Calculated properties

Cu<sub>3</sub>(PO<sub>4</sub>)<sub>2</sub> (copper phosphate) (space group P-1, no. 2)
functional: DFT (r2SCAN)
density-of-states mass of conduction electrons: 13 mₑ
conduction band effective density of states N<sub>c</sub> at 300 K: 1.2e+21 per cm³
splitting between the lowest CB and the next like-spin CB: 0.01 eV
hole effective mass: 3.0 mₑ
hole DOS mass m<sub>dh</sub>: 4.3 mₑ
300 K effective density of valence-band states N<sub>V</sub>: 2.2e+20 per cm³

La<sub>2</sub>InGe<sub>3</sub>Al<sub>4</sub> (space group Amm2, no. 38)
functional: DFT (r2SCAN)
elastic Debye temperature θ<sub>D</sub>: 201.8 K

La<sub>2</sub>RhAl<sub>7</sub> (space group P-4m2, no. 115)
functional: DFT (r2SCAN)
La 5d PDOS at E<sub>F</sub> (states/eV/La atom): 0.52
La 4f PDOS at E<sub>F</sub> (states/eV/La atom): 0.068
Rh 4d PDOS at E<sub>F</sub> (states/eV/Rh atom): 0.52
Al 3p PDOS at E<sub>F</sub> (states/eV/Al atom): 0.20

HfZrO4 (space group Pc), F on O's site next to Sr on Hf's site, an ordered alloy
functional: DFT (r2SCAN)
remark: the host may rearrange around F_O–Sr_Hf(+1)
metastable (0/+) CTL above the VBM: 0.24 eV

CrNbVO<sub>6</sub> (space group P-42<sub>1</sub>m, no. 113)
functional: r²SCAN+U
density ρ: 5.12 g cm⁻³
E<sub>compound</sub> − E<sub>competing</sub> phases: 12 meV/atom

PbAl(OH)<sub>2</sub>F<sub>3</sub> (space group P-1, no. 2)
functional: r²SCAN+rVV10
E above hull: 0.0 meV/atom
cohesive energy of the solid: 4.67 eV atom⁻¹
density ρ: 5.58 g cm⁻³
energy of formation including the spin-orbit interaction: -2.426 eV atom⁻¹
lab value: density 5.47 g/cm³ (artroeite, single crystal, X-ray cell)

kesterite CZTSe (space group I-4, no. 82), +4.5% shear strain between [110] and [001]
functional: DFT (PBEsol)
ΔE vs. the undeformed cell: 5.106 meV/atom
τ: 1.615 GPa

glassy SnO<sub>2</sub>-SiO<sub>2</sub>-ZrO<sub>2</sub>-In<sub>2</sub>O<sub>3</sub> (25.8 mol% SiO<sub>2</sub>, 21.5 mol% ZrO<sub>2</sub> and 7.5 mol% In<sub>2</sub>O<sub>3</sub>, balance SnO<sub>2</sub>)
functional: r²SCAN+rVV10
remark: a learned potential made the glass
density ρ: 5.43 g cm⁻³

Sr2Ga2S5 (space group Pbca), (010) surface, ending in S over S and 2 Sr
functional: DFT (r2SCAN)
computed surface band gap: 2.26 eV

Hf<sub>2</sub>MnCu (space group Fm-3m, no. 225)
functional: DFT (r2SCAN)
reflectance trough wavelength: 440 nm
dip reflectivity R<sub>dip</sub>: 43 %

K3Tb2ScS6 (space group C2/m)
functional: r²SCAN+rVV10 shifted to the HSE06 gap
remark: 4f levels left out
direct absorption edge (α = 1 μm⁻¹): 3.80 eV
computed absorption threshold measured from the band-gap energy: 0.76 eV
direct absorption edge (α = 10 μm⁻¹): 3.89 eV
α<sub>direct</sub> at λ = 589 nm: 0.00 per μm
ideal solar cell efficiency for a 0.5 μm thick absorber with direct absorption only: 0.3 %

ordered Rb<sub>1.5</sub>Li<sub>0.5</sub>S (space group Ibam, no. 72)
functional: hybrid DFT (HSE06)
computed E<sub>g</sub>: 3.00 eV